Computed values

Br$_3$HgK in Pm$\bar{3}$m by PET-MAD-S 1.6 (machine-learned potential) → mean atomic volume 34.1 A^3/atom
Ca$_2$MnO$_4$ in Cmce by r²SCAN+U → maximum local spin magnetic moment μ$_{spin}$ within a sphere 2.49 μB, average spin splitting in the highest 1 eV of occupied states 0.028 eV, average spin splitting in the lowest 1 eV of unoccupied states 0.020 eV, energy of the lowest competing magnetic order relative to the lowest altermagnetic order 0.0 meV per magnetic atom; vs expt.: Ca2MnO4 (K2NiF4 type): ordered moment = 2 μB (for Mn, neutron diffraction)